* Cs2BiCl6 (I4/mmm): r²SCAN+rVV10 magnetic moment 0.00 μB/formula unit
* Ag3TaTe4 (P-43m): r²SCAN+rVV10 magnetic moment 0.00 μB/formula unit
* ReIrAl3 (Cmcm): r2SCAN meta-GGA net moment 0.00 μB/formula unit
* CuSb2F12 (P-1): r²SCAN+rVV10 net magnetic moment 0.00 μB/formula unit
* MnGa (R-3m): r2SCAN meta-GGA net magnetic moment 0.00 μB/formula unit
* Pt5Cu3 (R-3m): r2SCAN meta-GGA net magnetic moment 0.00 μB per formula unit
* Ba2BiMgO6 (Fm-3m): r²SCAN+rVV10 magnetic moment 1.0 μB per formula unit
* CeRu2Si2 (I4/mmm): DFT (PBEsol) magnetic moment 0.29 μB per formula unit
* PrReOsB2 (Fdd2): r2SCAN meta-GGA (remark: 4f moments left out) total magnetic moment 0.00 μB per formula unit
* Mg2Ir2Zn (I4/mmm): r2SCAN meta-GGA total spin moment per formula unit 0.00 μB
* Cs8S3 (Pm-3m): DFT (PBE) total spin moment per formula unit 0.00 μB
* Sr24MnHf3O32 (Pm-3m): r2SCAN meta-GGA (remark: the magnetic order is undecided) total magnetic moment 3.0 μB per formula unit